| crystal | space group | case | theory | remark | result | observed |
|---|---|---|---|---|---|---|
| Zn2Hf2Mg | No. 127 | - | r²SCAN | - | Fermi-level DOS projected onto Hf 5d orbitals (per eV per Hf atom) 1.27; Fermi-level DOS projected onto Zn 3d orbitals (per eV per Zn atom) 0.028 | - |
| SrGe5P6Se18 | No. 7 | - | HSE06, on the structure from r2SCAN+rVV10 | - | ε_∞ (HSE06) 7.53 | - |
| In6PtSi2O9 | No. 225 | - | r²SCAN | - | m_e* (DOS) 0.83 m_e; effective density of states in the conduction band at 300 K 1.9e+19 per cm³; energy separation between the two lowest conduction bands 1.33 eV; hole mass 3.1 m_e; density-of-states mass m_d* for holes 14 m_e; valence-band effective DOS at 300 K 1.4e+21 per cm³ | - |
| NpIBr6 | No. 12 | - | HSE | - | calculated VBM–CBM gap 1.68 eV | - |
| Ni2Li3SbO6 | No. 12 | - | r2SCAN+U | - | calculated VBM–CBM gap 3.69 eV | - |
| LaMg3Rh4 | P4/mmm | - | r²SCAN | - | interband part of Im ε(ω) at a photon energy of 0.5 eV 31; interband part of Im ε(ω) at a photon energy of 0.75 eV 46; interband part of Im ε(ω) at a photon energy of 1 eV 39; interband part of Im ε(ω) at a photon energy of 1.25 eV 30; interband part of Im ε(ω) at a photon energy of 1.5 eV 25; interband part of Im ε(ω) at a photon energy of 2 eV 18 | - |
| TiMgCsBr6 | No. 5 | - | r2SCAN+U+rVV10 | - | m(Ti) 0.89 μ_B | - |
| Bi4GaCa2 | No. 139 | - | r2SCAN+rVV10 | - | Ca-site V_zz -0.78 ×10²¹ V/m²; electric field gradient asymmetry η at the calcium nucleus 0.97; magnitude of e²qQ/h at the Ca site 0.772 MHz; highest Ca NQR frequency 0.149 MHz; Ga-site V_zz 2.70 ×10²¹ V/m²; electric field gradient asymmetry η at the gallium nucleus 0.00 | - |
| PdMnTi4 | No. 123 | - | r²SCAN | - | maximum sphere-projected spin moment 2.79 μ_B | - |
| NaCu3V4O12 | Im-3 | - | r²SCAN | - | unscreened free-electron (Drude) plasma energy 2.23 eV; lowest plasmon frequency 11.38 eV; solar absorptance α_s (opaque) 66 %; T_vis of a 10 nm film 51 %; mean imaginary part of the interband dielectric function from 800 to 2500 nm 11 | - |
| MgRuIrO6 | P-31c | 99Ru Mössbauer spectrum | r²SCAN | - | Ru Mössbauer shift δ (w.r.t. Ru metal) -0.05 mm/s; electric quadrupole interaction parameter eQV_zz for ruthenium 0.37 mm/s; Ru-site V_zz 4.74 ×10²¹ V/m²; electric field gradient asymmetry η at the ruthenium nucleus 0.00 | - |
| Cu2AuPt9 | No. 123 | neutral vacancy on the platinum sublattice (site 1 of 4), 48-atom cell | r²SCAN | - | density of electronic states g(E) within roughly 0.4 eV on either side of the Fermi level 0.833 states/eV per atom | - |
| Mn3HgS4 | Pmm2 | - | PET-OMat-S (machine-learned potential) | not the ground state | Voigt–Reuss–Hill shear modulus 16.82 GPa; polycrystalline Young's modulus (Hill) 45.87 GPa; Poisson's ratio (Hill) 0.363; longitudinal sound velocity v_l (polycrystalline) 4.231 km/s; polycrystalline transverse sound velocity 1.960 km/s; Debye temperature from elastic wave velocities 229.8 K | - |
| Pb2P3O10 | No. 8 | - | r²SCAN | - | enthalpy of formation -2.09 eV per atom | - |
| Bi2CaSr2 | No. 72 | - | r2SCAN shifted to the HSE06 gap + SOC | - | refractive index in the long-wavelength limit 3.14; ε_∞ 9.83; refractive index at a wavelength of 589 nm 3.59; Δn (long-wavelength limit) 0.150; birefringence at 589 nm 0.587; E_onset (direct absorption, α = 1/μm) 0.98 eV | - |
| Si5CGe4 | No. 119 | at 6 GPa | MACE-MPA-0 (machine-learned potential) | - | lowest zone-centre optic mode frequency (negative when imaginary) 72.95 cm^-1 | - |
| Al2Te3 | I41md | - | PET-OMat-S (machine-learned potential) | - | enthalpy of formation -0.44 eV per atom | Al2Te3 (phase not stated): formation enthalpy = -78 kcal/mol (298 K, combustion microbomb calorimetry) |
| Sr2BaAs2 | No. 164 | at 600 K | r2SCAN+rVV10 | - | phonon frequency at which cumulative κ_lat reaches 50% of the total 40 cm^-1; phonon frequency at which cumulative κ_lat reaches 90% of the total 109 cm^-1 | - |
| Ta2Sb2S7 | No. 44 | at 600 K | r2SCAN+rVV10 | - | median group velocity of heat-carrying phonons along the direction of highest thermal conductivity 2.0 km/s; median relaxation time of heat-carrying phonons along the highest-κ direction 7.2 ps | - |
| MoW2Te4Se2 | No. 156 | - | r2SCAN+rVV10 | - | m_e* (DOS) 1.4 m_e; effective density of states in the conduction band at 300 K 4.4e+19 per cm³; energy separation between the two lowest conduction bands 1.14 eV; hole mass 0.77 m_e; density-of-states mass m_d* for holes 1.4 m_e; valence-band effective DOS at 300 K 4.2e+19 per cm³ | - |
| Zn2PtIrCo2Ti2 | No. 115 | - | r²SCAN | - | magnitude of e²qQ/h at the Zn site 2.04 MHz; highest Zn NQR frequency 0.549 MHz | - |
| Sr6PtC2N7 | No. 18 | - | r²SCAN | - | VB1–VB2 splitting in the spin channel of the VBM 0.00 eV | - |
| IrFeBiO6 | No. 163 | - | r²SCAN | - | Fe-site μ_spin magnitude (incl. SOC) 3.87 μ_B; Ir-site μ_spin magnitude (incl. SOC) 0.34 μ_B; total m_s (with SOC) 0.77 μB per formula unit | - |
| cristobalite-type germanium(IV) oxide | No. 92 | - | r²SCAN | - | Frohlich constant for electrons 1.68; polaronic binding energy of a conduction electron 119 meV; polaron mass for electrons 0.62 m_e; Fröhlich α (holes) 4.40; polaron binding energy E_p (holes) 325 meV; hole-polaron mass m_pol 9.1 m_e | - |
| Ti8C2N3 | C2/m | - | r²SCAN | - | cell volume per atom 11.8 Å³ per atom | - |
| In6Y5La | No. 71 | - | r²SCAN | - | unscreened free-electron (Drude) plasma energy 3.35 eV; minimum unscreened ħω_p over polarizations 3.10 eV; lowest plasmon frequency 12.29 eV; −ε_1/ε_2 at 633 nm 0.16; solar absorptance α_s (opaque) 39 %; T_vis of a 10 nm film 18 % | - |
| gray arsenic | No. 166 | 2D sheet, 2 layers | GAM | - | calculated direct band gap 1.691 eV | bulk As (black arsenic, Cmce): band gap = 0.3 eV (direct, bulk) |
| WScBa2O5N | No. 107 | - | r²SCAN | - | cell volume per atom 14.0 Å³ per atom | - |
| CuY3GeSe7 | No. 173 | zirconium-on-yttrium substitution | r2SCAN with HSE06 band edges | - | zero-phonon line for hole capture in charge state 0 1.65 eV; lattice relaxation energy for hole capture by the 0 charge state 0.24 eV; mean phonon energy E_ph for capture of a hole by the 0 charge state 19 meV; lower limit on the Huang–Rhys factor for hole capture by a center of charge 0 12.3; classical hole capture barrier from the configuration coordinate diagram (initial charge 0) 2.10 eV; PL peak position for radiative hole capture by the 0 charge state 1.41 eV | - |
| Sr2MnZn2As2O2 | I4/mmm | - | r²SCAN | - | magnitude of e²qQ/h at the Mn site 99.6 MHz; highest Mn NQR frequency 29.9 MHz; Zn-site V_zz -1.05 ×10²¹ V/m²; electric field gradient asymmetry η at the zinc nucleus 0.00; magnitude of e²qQ/h at the Zn site 3.09 MHz; highest Zn NQR frequency 0.926 MHz | - |
| NiBiB3O7 | No. 39 | - | r2SCAN+U | - | phonon cutoff frequency 1309 cm^-1; ω_LO,max at Γ 1295 cm^-1; mean phonon frequency 562 cm^-1; Θ_D from the first moment of the phonon DOS 1077 K; largest gap in the vibrational density of states (VDOS) 9 cm^-1; zero-point energy 104.4 meV atom⁻¹ | - |
| CoSb2 | I4/mcm | - | AM05 | - | lowest zone-centre optic mode frequency (negative when imaginary) 76.34 cm^-1 | - |